HSE06 gives LaCo2B2 (space group I4/mmm) a cell volume V of 130.3 Å³ and a number of formula units Z of 2.

r2SCAN gives InAl₂P₂As (space group P3m1) a cell volume V of 274.9 Å³ and a number of atoms in the cell of 12.